Calculated properties

We ran DFT-LDA on TaP in I41md and found that its cell volume V is 122.2 Å³ and its number of formula units Z is 4.
When rutile iridium dioxide is calculated with DFT (PBE), the cell volume V is 65.11 Å³ and the number of formula units Z is 2.
When Ni2Gd7Te2 in Imm2, No. 44 is calculated with r2SCAN meta-GGA, the cell volume V (22 atoms) is 602.6 Å³ and the volume per atom is 27.39 Å³.
When ScSI in Pmmn, No. 59 is calculated with r2SCAN meta-GGA, the cell volume V is 186.6 Å³ and the number of formula units Z is 2.